Simulation summary

barium molybdate (BaMoO4) in Pnma by r2SCAN+U → unit cell volume (24 atoms) 410.6 Å³, volume per atom 17.11 Å³
Re4USc in P63mc by PBEsol → volume of the unit cell 208.7 Å³, number of atoms in the cell 12
NaMgRu2P2 in P4mm by r²SCAN → volume of the unit cell 97.98 Å³, number of formula units Z 1
diplatinum silicide (Pt2Si) in P-62m by PBEsol → cell volume 129.3 Å³, number of formula units Z 3
Mo5VTa6 in Immm by r²SCAN → unit cell volume (Z = 2) 397.9 Å³
Hf2SSe3 in Pmn21 by HSE06+D3 → unit cell volume 302.8 Å³, number of formula units Z 2, volume per atom 25.23 Å³
K3Mn2OsH9 in R-3m by r2SCAN+rVV10 → cell volume V (hexagonal axes, Z = 3) 593.5 Å³
Hf4Co4SnSb3 in P-43m by r²SCAN → unit cell volume 220.7 Å³, number of formula units Z 1, volume per atom 18.39 Å³